DFT results

According to r2SCAN+rVV10, NaPb2NpBr8 (P2/m) has a minimum Np–Br interatomic distance of 2.89 Å, a minimum Pb–Br interatomic distance of 2.93 Å and a minimum Na–Br interatomic distance of 2.95 Å.
At the r²SCAN level, FePd (210) (P2_1/m) shows a WF of 4.64 eV.
According to r²SCAN, ScRuP (Pnma) has an absorption cross section per unit volume of a small sphere in water from 400 to 700 nm of 12 μm²/μm³ and an absorption cross section per unit volume of a small sphere in water from 700 to 1350 nm of 4.3 μm²/μm³.
According to r²SCAN, YCuZn (P-62m) has an unscreened plasma frequency of 4.46 eV, a root-mean-square Fermi velocity of 5.02 ×10⁵ m/s, a ρ0λ product of 13.3 ×10⁻¹⁶ Ω m², a plasma frequency along the direction where it is lowest of 3.76 eV, a ħω_p (max) of 5.61 eV and a figure of merit ρλ along the optimal transport axis of 7.73 ×10⁻¹⁶ Ω m².
At the MACE-MPA-0 (machine-learned potential) level, the (001) surface of UTcC2 (Pnma) (5.5 Å film) shows a surface energy γ of 2.26 J/m^2.
According to r²SCAN, Zn3V2O8 (Cmce) has an elastic constant C11 of 182 GPa, an elastic constant C12 of 74.4 GPa, an elastic constant C13 of 106 GPa, an elastic constant C22 of 221 GPa, an elastic constant C23 of 111 GPa and an elastic constant C33 of 201 GPa.
At the r2SCAN+rVV10 with HSE06 band edges level, N on Te's site in Mg3TeSe2 (Cc) (in the growth that favours it most) (remark: further charges may be stable) shows a defect formation energy of the 0 charge state for EF at the valence band edge of 2.52 eV and a defect formation energy of the -1 charge state for EF at the valence band edge of 3.27 eV.
At the r²SCAN level, KCa2Fe4As4F2 (I4/mmm) shows an elastic constant C11 of 104 GPa, an elastic constant C12 of 36.4 GPa, an elastic constant C13 of 32.3 GPa, an elastic constant C33 of 68.6 GPa, an elastic constant C44 of 28.5 GPa and an elastic constant C66 of 41.0 GPa.
According to HSE, Zn2SiTe4 (I-42m) has an ε∞ of 7.75, an index of refraction of 2.78, a birefringence of 0.034, a reflectance R (hν < Eg) of 0.222 and an αel of 34.5 Å³ per formula unit.
According to GGA-PBEsol, BaRh2As (R-3m) has a formation energy of -0.54 eV per atom.
At the r²SCAN level, Sr4AlTaO8 (Cmmm) (T/K = 300) shows a lattice heat conductivity of 6.2 W m⁻¹ K⁻¹, a phonon thermal conductivity of the isotopically pure crystal of 6.2 W m⁻¹ K⁻¹, a lattice thermal conductivity at a crystallite size of 100 nm of 4.2 W m⁻¹ K⁻¹, a phononic thermal diffusivity of 2.5 mm²/s, a volumetric heat capacity at constant volume of 2.47 MJ/(m³ K) and a mode-heat-capacity-weighted average anharmonic linewidth as a percentage of frequency of 2.3.
At the r²SCAN level, MgVGe (P4/nmm) shows a total magnetic moment per atom of 0.00 μ_B/atom.
At the r2SCAN+rVV10 level, EuLuAgTe3 (Cmcm) shows a magnetic moment on the europium atom of 6.93 Bohr magnetons.
According to r²SCAN, TiCu6Zn6 (Immm) has an electron occupation of the 3d subshell per titanium atom of 3.1, a centroid of the occupied Ti 3d PDOS (EF = 0) of -1.28 eV, an electron occupation of the 3d subshell per copper atom of 9.8, a centroid of the occupied Cu 3d PDOS (EF = 0) of -3.29 eV, an electron occupation of the 3d subshell per zinc atom of 10 and a centroid of the occupied Zn 3d PDOS (EF = 0) of -7.48 eV.
At the SevenNet-0+D3(BJ) (machine-learned potential) level, MgZnGeO4 (Cm) shows a bulk elastic modulus of 97 GPa.
According to GGA-PBEsol, NaInW2O8 (P-3m1) (remark: without LO-TO splitting) has a highest-frequency Γ mode without LO–TO splitting of 994 cm^-1.
According to rVV10, AgC2N3 (Cmcm) (remark: without LO-TO splitting) has a highest-frequency Γ mode without LO–TO splitting of 2323 cm^-1.
According to r²SCAN, Cr3P (Pm-3n) has a shear modulus μ of 160 GPa, a Young's modulus of 387 GPa, a Poisson's ratio ν of 0.21, a mass per unit volume of 7.16 g/cm³ and a universal elastic anisotropy index of 0.04. Measurements on Cr3P (tetragonal, I-4) find a density of 6.2 g/cm³.
According to PET-MAD-S 1.6 (machine-learned potential), ZrPdAuSn (F-43m) has a C11 of 111.9 GPa, a C12 of 127.8 GPa and a C44 of 40.27 GPa.
At the r²SCAN level, β-brass (CuZn) (remark: metallic, and in good metals electrons carry most of the heat) shows a κel at room temperature from the Wiedemann–Franz relation of 190 W m⁻¹ K⁻¹, a B/G ratio of 3.33, a longitudinal speed of sound of 4.70 km s⁻¹, a transverse sound velocity of 2.18 km s⁻¹, a Debye velocity of 2.45 km s⁻¹, a θ_Debye of 315 K and a minimum lattice thermal conductivity of 0.94 W m⁻¹ K⁻¹. Experimentally, it has a Debye temperature of 299 K.
According to r²SCAN, the neutral point defect V_Sc in Sc3GaC (Pm-3m) (Sc-rich) has a formation energy without structural relaxation of 5.10 eV and a total moment difference (final − initial) of 0.0 Bohr magnetons.
According to GGA-PBEsol, LiAlSe2 (I-42d) has a formation energy of -1.06 eV per atom.
At the r2SCAN+U level, stibivanite-2O (VSb2O5) shows a V phonon band center of 356 cm^-1, a Sb phonon band center of 159 cm^-1 and an O phonon band center of 430 cm^-1.
According to PET-OMat-S (machine-learned potential), Ti2CoMg (F-43m) has a GH of 25.41 GPa, a Hill Young's modulus EH of 70.40 GPa, a C11 of 130.5 GPa, a C12 of 88.02 GPa, a C44 of 28.65 GPa and a polycrystalline Poisson's ratio ν (Hill average) of 0.385.